Simulation summary

Crystal & Symmetry & Functional & Remark & Result & expt. \\
\hline
hexagonal Zr-Fe-Al-Sn compound Zr$_3$FeAl$_3$Sn$_2$ & No. 189 & r²SCAN & With all its spins parallel, the crystal lies 20 meV per spin above this order in r2SCAN, which is far less than in the model. So its spins don't follow the model, and none of these values can be relied on & Curie–Weiss θ -266 K & - \\
LiTlMnBr6 & P312 & r2SCAN+U+rVV10 & - & Curie–Weiss θ -60 K & - \\
ReOF4 & C2/c & r2SCAN+rVV10 & - & Curie–Weiss θ -1.1 K & ReOF4 (phase not stated): Curie-Weiss temperature = -34 K (magnetic susceptibility) \\
orthorhombic copper nickel tin sulfide (CuNi$_3$Sn$_2$S$_8$) & No. 44 & r²SCAN & - & Curie–Weiss θ -198 K; spin-wave bandwidth 217 meV & - \\
Pb4FeSb3O13 & R3m & r2SCAN+U & - & Curie–Weiss θ -17 K & - \\
BeCr2O4 & Pnma & r2SCAN+U & - & Curie–Weiss θ -15 K & - \\
orthorhombic Nb-V-Fe compound NbVFe & No. 74 & r²SCAN & - & Curie–Weiss θ 310 K & - \\
monoclinic sodium titanium chloride (Na$_3$TiCl$_6$) & No. 14 & r2SCAN+U & - & Curie–Weiss θ 0.77 K & - \\